{"formula": "MgAgInTe3", "sg": "Cm, no. 8", "xc": "HSE", "frequency of the lowest Γ-point optical mode (negative values denote imaginary frequencies) [1/cm]": 33.47}
{"formula": "NaBiSeTe", "sg": "R3m, no. 160", "xc": "GGA-PBEsol", "frequency of the lowest Γ-point optical mode (negative values denote imaginary frequencies) [1/cm]": 77.98, "average electronic part of the relative permittivity": 12.57, "polarization-averaged long-wavelength refractive index": 3.545}
{"formula": "CsCl-type RhIn", "sg": "Pm-3m, no. 221", "case": "+0.8% (110) biaxial strain", "xc": "HISS", "frequency of the lowest Γ-point optical mode (negative values denote imaginary frequencies) [1/cm]": 168.2}
{"formula": "LaTi2GaC", "sg": "P4/mmm, no. 123", "xc": "PET-OMat-S (machine-learned potential)", "frequency of the lowest Γ-point optical mode (negative values denote imaginary frequencies) [1/cm]": -99.41}
{"formula": "Ba2In2O5", "sg": "Ima2", "case": "-1.2% uniaxial strain along [100]", "xc": "GGA-PBEsol", "frequency of the lowest Γ-point optical mode (negative values denote imaginary frequencies) [1/cm]": 78.20}
{"formula": "RbTl2NbSe4", "sg": "I-42m, no. 121", "case": "under 1 GPa", "xc": "r²SCAN", "frequency of the lowest Γ-point optical mode (negative values denote imaginary frequencies) [1/cm]": 25.32}
{"formula": "Hf2RhAu3", "sg": "P4mm, no. 99", "xc": "MACE-MPA-0 (machine-learned potential)", "frequency of the lowest Γ-point optical mode (negative values denote imaginary frequencies) [1/cm]": 65.85}
{"formula": "SrZrP2O8", "sg": "C2/m, no. 12", "xc": "MACE-MPA-0+D3(BJ) (machine-learned potential)", "frequency of the lowest Γ-point optical mode (negative values denote imaginary frequencies) [1/cm]": -53.30}
{"formula": "InAg", "sg": "P63/mmc", "xc": "r²SCAN", "frequency of the lowest Γ-point optical mode (negative values denote imaginary frequencies) [1/cm]": 86.98}
{"formula": "Y2NiZn", "sg": "Amm2, no. 38", "xc": "GGA-PBEsol", "frequency of the lowest Γ-point optical mode (negative values denote imaginary frequencies) [1/cm]": 100.4}
{"formula": "ordered Rb0.5K0.5F", "sg": "Fm-3m, no. 225", "xc": "GGA-PBEsol", "frequency of the lowest Γ-point optical mode (negative values denote imaginary frequencies) [1/cm]": 122.7}
{"formula": "Na2TlInF6", "sg": "R3", "case": "+3% shear strain between [0001] and [11-20]", "xc": "GGA-PBEsol", "frequency of the lowest Γ-point optical mode (negative values denote imaginary frequencies) [1/cm]": 50.63, "average electronic part of the relative permittivity": 2.483, "polarization-averaged long-wavelength refractive index": 1.576}
{"formula": "WAlO4", "sg": "C2/m, no. 12", "xc": "PET-OMat-S+D3(BJ) (machine-learned potential)", "remark": "doubtful", "frequency of the lowest Γ-point optical mode (negative values denote imaginary frequencies) [1/cm]": 149.1}
{"formula": "hafnium(IV) telluride (HfTe2)", "sg": "I4/mmm, no. 139", "xc": "rVV10", "frequency of the lowest Γ-point optical mode (negative values denote imaginary frequencies) [1/cm]": -131.4}
{"formula": "manganese(II) tantalate (MnTa2O6)", "sg": "C2/m, no. 12", "case": "same cell size and shape as MnV2O6", "xc": "r²SCAN", "frequency of the lowest Γ-point optical mode (negative values denote imaginary frequencies) [1/cm]": 99.17}
{"formula": "thallium bismuth ditelluride (TlBiTe2)", "sg": "R3m, no. 160", "xc": "GGA-PBEsol", "frequency of the lowest Γ-point optical mode (negative values denote imaginary frequencies) [1/cm]": 44.86, "average lattice thermal conductivity at 300 K [W m⁻¹ K⁻¹]": 0.784, "in-plane (⊥ c) lattice thermal conductivity at 300 K [W m⁻¹ K⁻¹]": 0.774, "mean phonon thermal conductivity κph at 300 K, excluding phonon-isotope scattering [W m⁻¹ K⁻¹]": 0.785}